Calculated properties

Task: estimate the r2SCAN result for Sc$_{3}$MgO (Pm$\bar{3}$m).
Answer: net moment per formula unit 0.00 μB

Q: What does PBE give for KBaPt$_{4}$ (F$\bar{4}$3m)?
A: The net moment per formula unit is 0.00 μB.

Task: estimate the revPBE+D3 result for CrSb2 (Pnnm) (remark: D3 may have made this false; in its own antiferromagnetic order).
Answer: net moment per formula unit 0.00 μB

Task: estimate the r2SCAN+rVV10 result for MgCd$_{2}$As$_{2}$ (P4$_{2}$/nmc).
Answer: net moment per formula unit 0.00 μB

Q: What does PBE give for Cs$_{2}$I (Pnma)?
A: The net moment per formula unit is 0.00 μB.

Task: estimate the r2SCAN result for Sc2PdGe3 (P63/mmc).
Answer: net moment per formula unit 0.00 μB

Task: estimate the r2SCAN result for La2Rh3C2 (Cm).
Answer: net moment per formula unit 0.00 μB

Task: estimate the rev-vdW-DF2 result for Bi$_{3}$InS$_{6}$ (P2$_{1}$/m).
Answer: net moment per formula unit 0.00 μB

Q: What does HSE06 give for CuHg$_{2}$AlS$_{4}$ (I$\bar{4}$2m)?
A: The net moment per formula unit is 0.00 μB.

Q: What does r2SCAN give for Cs2LiScCl6 (R-3m)?
A: The net moment per formula unit is 0.00 μB.

Task: estimate the r2SCAN+rVV10 result for Pd$_{3}$Hg$_{4}$ (P4/mmm).
Answer: net moment per formula unit 0.00 μB

Q: What does r2SCAN give for RuAl$_{3}$Co$_{2}$ (P3m1) (remark: another spin order may be lower)?
A: The net moment per formula unit is 4.45 μB.

Task: estimate the r2SCAN result for SrTi(BO$_{3}$)$_{2}$ (R$\bar{3}$).
Answer: net moment per formula unit 0.00 μB

Q: What does rev-vdW-DF2 give for Zn$_{2}$Ge$_{3}$Cu$_{3}$O$_{8}$ (P4mm)?
A: The net moment per formula unit is 0.18 μB.

Q: What does r2SCAN give for VMo$_{2}$B$_{6}$ (R$\bar{3}$m)?
A: The net moment per formula unit is 0.00 μB.

Task: estimate the r2SCAN result for NaGdTi₂O₆ (Pmn2₁) (remark: the magnetic order is undecided).
Answer: net moment per formula unit 7.0 μB